DFT (PBEsol) predicts that NiPtF6 (space group #148) has a unit-cell volume (hexagonal axes, 24 atoms) of 286.0 Å³.
DFT (PBEsol) gives Hg8S7Se (space group #156) a unit cell volume of 412.5 Å³, a number of formula units Z of 1 and a volume per atom of 25.78 Å³.
r2SCAN meta-GGA gives OsPTe (space group P21/c) a volume of the conventional unit cell of 226.1 Å³ and a number of atoms in the cell of 12.
r2SCAN meta-GGA gives ordered Mg0.75Cd0.25HfBi (space group #38) a cell volume of 582.6 Å³ and a number of atoms in the cell of 24.